compound  space group  system  theory  result
kesterite-type Ag₂ZnGeS₄  -  holes in the valence band  r2SCAN + spin-orbit coupling  Seebeck coefficient S at T = 600 K and doping concentration 1e+18 cm⁻³ 743 uV/K; Seebeck coefficient S at T = 600 K and doping concentration 1e+19 cm⁻³ 545 uV/K; Seebeck coefficient S at T = 600 K and doping concentration 1e+20 cm⁻³ 350 uV/K; Seebeck coefficient S at T = 600 K and doping concentration 1e+21 cm⁻³ 169 uV/K
triclinic NiIn(BO₃)₂  P-1  -  r2SCAN+U  valence-band separation Ev1 − Ev2 within the VBM spin channel 0.27 eV
orthorhombic radium uranium sulfide RaUS₃  Pnma  -  r2SCAN+rVV10  uranium 6d occupation number per atom 2.5; uranium 5f occupation number per atom 2.9; mean energy of the filled uranium 5f states measured from the valence band edge -0.92 eV; sulfur 3p occupation number per atom 4.7; mean energy of the filled sulfur 3p states measured from the valence band edge -2.81 eV
trigonal barium titanium indium oxide Ba₃Ti₂InO₉  P-3m1  neutral B interstitial (Bᵢ), 30-atom cell  r²SCAN  mean density of states in a window of roughly ±0.4 eV centred on EF 0.032 states/eV per atom; electron spin polarization in an energy window around EF 31.58 %; total spin moment per cell 1 μB; maximum spin magnetic moment on a single atom 0.465 μB
triclinic C₁₈H₁₄Cl₄CuN₄O₁₀  P-1  -  HSE06  max abs(m) in Cu atomic spheres 0.79 μB
orthorhombic yttrium aluminum oxide Y₆Al₃O  Cmc2₁  -  r²SCAN  E_f -0.86 eV per atom
BaAu3In3  Pmmn  -  r²SCAN  bare plasma frequency ωpl 4.34 eV; √⟨v_F²⟩ 6.81 ×10⁵ m/s; electrical resistivity times electron MFP 19.2 ×10⁻¹⁶ Ω m²; minimum plasma frequency 3.77 eV; maximum plasma frequency 4.97 eV; resistivity–mean free path product along the best axis 14.4 ×10⁻¹⁶ Ω m²
ilmenite-type NiTiO₃  -  -  r2SCAN+DMFT at 600 K with a fixed double counting  magnetic-ion contribution to the states at the poorer edge of the DMFT gap (0 if there is no gap or a wide band sets it) 22 %